First-principles data

r2SCAN+U fit to orders predicts that K2FeIO6 (Fm-3m) (transition: Néel) has a T_N^MF (total-energy mapping) of 132 K, a Curie–Weiss temperature ΘCW from exchange parameters fitted to magnetic orderings of -395 K, a magnon bandwidth from energy mapping of 27 meV and a magnon speed from a fit to the energies of magnetic configurations of 16.2 km s⁻¹.

r2SCAN+U fit to orders gives Fe₃SbAs₂O₁₂ (I4₁md) (transition: Néel) a T_N^MF (total-energy mapping) of 316 K, a Curie–Weiss temperature ΘCW from exchange parameters fitted to magnetic orderings of -497 K, a magnon bandwidth from energy mapping of 41 meV and a magnon speed from a fit to the energies of magnetic configurations of 8.4 km s⁻¹.

r2SCAN+U+rVV10 fit to orders, mean field gives TlNiCl₃ (Pm-3m) (transition: Néel) a T_N^MF (total-energy mapping) of 525 K.

r2SCAN+U fit to orders predicts that SrLaCoO₄ (C2/m) (transition: Néel) has a T_N^MF (total-energy mapping) of 108 K, a Curie–Weiss temperature ΘCW from exchange parameters fitted to magnetic orderings of -69 K, a magnon bandwidth from energy mapping of 17 meV and a magnon speed from a fit to the energies of magnetic configurations of 12.0 km s⁻¹. Experimentally, SrLaCoO4 (K2NiF4 type, I4/mmm) has a Curie-Weiss temperature of -1400 K (powder, Curie-Weiss fit above 600 K, Faraday method).